1. La2BiAlO6 (P4/mmm): r2SCAN unit cell volume (10 atoms) 141.1 Å³
2. pyrite-type PtP2: MACE-MPA-0 (machine-learned potential) conventional cell volume (12 atoms) 191.3 Å³
3. SrSnS2 (Pmc21): AM05 volume of the conventional unit cell (Z = 2) 209.4 Å³
4. Ca3In2O5Se (P4/mmm): PBEsol conventional cell volume 177.7 Å³, number of formula units Z 1